DFT results

IrCoNiSi6 (I4mm) | PBEsol | volume of the conventional unit cell (18 atoms) 243.7 Å³
Sc3Se2S2 (C2/m) | r2SCAN | volume of the conventional unit cell (Z = 2) 298.5 Å³
SrPd2Si2 (I4/mmm) | SevenNet-l3i5 (machine-learned potential) | volume of the conventional unit cell (10 atoms) 188.0 Å³ | volume per atom 18.80 Å³
W2IrPt (Pmm2) | optB88-vdW | volume of the conventional unit cell (Z = 1) 61.54 Å³ | volume per atom 15.39 Å³
Nb2MoO6 (P3) | PBEsol | volume of the conventional unit cell (18 atoms) 201.1 Å³
InSbSe2Te (R3m) | PET-MAD-S 1.6+D3(BJ) (machine-learned potential) | volume of the conventional unit cell (hexagonal axes) 411.8 Å³ | number of formula units Z 3 | volume per atom 27.45 Å³
chalcopyrite ZnSiP2 (I-42d) | PBE | volume of the conventional unit cell (16 atoms) 309.4 Å³
Mg3ZnO4 (R-3m) | optB88-vdW | volume of the conventional unit cell (hexagonal axes) 233.9 Å³ | number of formula units Z 3
Ba2CPNI2 (Cm) | r2SCAN | volume of the conventional unit cell 484.3 Å³ | number of atoms in the cell 14
RbMnVF6 (Imma) | PBE+U | volume of the conventional unit cell 619.9 Å³ | number of atoms in the cell 36
Mn3CoH5 (C2/c) | r2SCAN | volume of the conventional unit cell 277.2 Å³ | number of formula units Z 4
Ti2GeC MAX phase | r2SCAN0 | volume of the conventional unit cell (8 atoms) 104.1 Å³ | volume per atom 13.01 Å³
Ag3CuIn2 (Pm) | vdW-DF3-opt2 | volume of the conventional unit cell 107.4 Å³ | number of atoms in the cell 6 | volume per atom 17.91 Å³
Lu3Pt4 (R-3) | r2SCAN+rVV10 | volume of the conventional unit cell (hexagonal axes) 798.0 Å³ | number of formula units Z 6 | volume per atom 19.00 Å³
LaCuSb (I41md) | PBEsol | volume of the conventional unit cell (12 atoms) 287.1 Å³
ZrCu2Hg (Fm-3m) | r2SCAN | volume of the conventional unit cell 255.5 Å³ | number of atoms in the cell 16